Computed values

crystal, symmetry, theory, result
ICl3, P-1, HSE06+D3, unit cell volume (Z = 2) 268.0 Å³
Zr3Rh2PdAlIn2, Amm2, HSE06, unit cell volume 330.7 Å³; number of atoms in the cell 18
AlB4Sb3P2, Fmm2, r2SCAN+rVV10, unit cell volume 802.4 Å³; number of formula units Z 4; volume per atom 20.06 Å³
CsZn2As2, I4/mmm, r2SCAN, unit cell volume (Z = 2) 256.6 Å³
Pb2AlTaO6, P4/mmm, MACE-MPA-0 (machine-learned potential), unit cell volume (Z = 1) 127.1 Å³
PdHf3O8, P1, r2SCAN, unit cell volume (12 atoms) 136.6 Å³; volume per atom 11.38 Å³
ordered Cd0.25Hg0.25Zn0.5S, Fmm2, r2SCAN, unit cell volume 718.7 Å³; number of atoms in the cell 32
Cu2BiSbS2F4, Amm2, PBEsol, unit cell volume 339.2 Å³; number of formula units Z 2
Tm3Cr11C4, Cmmm, PBE, unit cell volume (36 atoms) 447.1 Å³; volume per atom 12.42 Å³
double perovskite NaBa2IO6, -, r2SCAN+rVV10, unit cell volume (Z = 4) 570.8 Å³; volume per atom 14.27 Å³
C8H11BO4, P-1, r2SCAN+rVV10, unit cell volume (Z = 2) 411.8 Å³; volume per atom 8.580 Å³
MgZn5O6, P3m1, PBEsol, unit cell volume (Z = 1) 142.3 Å³; volume per atom 11.86 Å³
Gd2MgHfO6, P21/c, r2SCAN, unit cell volume (20 atoms) 247.0 Å³
AcCBr, C2/m, optB86b-vdW, unit cell volume (12 atoms) 327.2 Å³; volume per atom 27.27 Å³
Nb4Ru, Fmmm, PET-OMat-S (machine-learned potential), unit cell volume 348.8 Å³; number of atoms in the cell 20
MgGaF5, P-1, r2SCAN, unit cell volume (Z = 2) 165.3 Å³
Pd2AuAl, P4/nmm, r2SCAN, unit cell volume 121.0 Å³; number of atoms in the cell 8
NaGe3P3, Pmc21, r2SCAN-L, unit cell volume (Z = 2) 317.2 Å³
C5H5ClIN, P21/m, r2SCAN+D4, unit cell volume 367.2 Å³; number of atoms in the cell 26
GaSnSb, P63/mmc, r2SCAN+rVV10, unit cell volume (12 atoms) 370.7 Å³; volume per atom 30.89 Å³
Zr2P, P-62m, SevenNet-0 (machine-learned potential), unit cell volume (Z = 3) 169.9 Å³
PuGa2, P6/mmm, PET-OMat-S (machine-learned potential), unit cell volume (Z = 1) 61.26 Å³
Ga4Al2N4SbP, Cm, SOGGA, unit cell volume 343.3 Å³; number of atoms in the cell 24
AgSBr, C2/m, r2SCAN+rVV10, unit cell volume 286.4 Å³; number of atoms in the cell 12; volume per atom 23.87 Å³
Nb2SiB, P63/mmc, PBEsol, unit cell volume (Z = 2) 113.4 Å³
Fe3NiSi4, R3, SevenNet-0 (machine-learned potential), "unit cell volume (hexagonal axes, 24 atoms) 266.1 Å³; volume per atom 11.09 Å³"
YScZr2As4, P2/m, r2SCAN, unit cell volume (Z = 1) 170.6 Å³
La2Au6In, P-3m1, r2SCAN, unit cell volume (Z = 1) 203.9 Å³
Cs2SrGe2Se4, C2/m, SevenNet-0 (machine-learned potential), unit cell volume 630.5 Å³; number of atoms in the cell 18; volume per atom 35.03 Å³
CaAlGaPo4, I222, TM, unit cell volume (14 atoms) 454.3 Å³; volume per atom 32.45 Å³
Cd2MgSeTe2, P3m1, PET-OMAD-S (machine-learned potential), unit cell volume 379.8 Å³; number of atoms in the cell 12
Sr4Zn4Ge19, I-43m, r2SCAN, unit cell volume 1195 Å³; number of atoms in the cell 54; volume per atom 22.13 Å³